HSE06 gives Ga3Al5PAs7 (Pm, #6) a calculated band gap of 1.95 eV. HSE06@PBE predicts that cubic perovskite CsHgF3 (Pm-3m, #221) (ε_biax = -2.4% in the (111) plane) has a calculated band gap of 2.53 eV. HSE06 predicts that HfNb2Mo (Cmmm, #65) has a calculated band gap of 0.00 eV. SCAN predicts that Rb2K2CdBi2 (R-3m) (+1% biaxial strain in the (10-10) plane) has a calculated band gap of 0.48 eV. r²SCAN gives YFeO3 (R3m) a calculated band gap of 1.35 eV. In the lab, YFeO3 (Pnma) shows a band gap of 2.58 eV. GLLB-SC predicts that MoN2 (P63/mmc) (at 2.5 GPa) has a calculated band gap of 1.62 eV. HSE06 gives Cs2Mg3H8 (C2/m, #12) a calculated band gap of 3.75 eV. HSEsol predicts that CsKZrF6 (P312) (-4.5% biaxial strain in the (10-10) plane, other dimensions held) has a calculated band gap of 9.06 eV.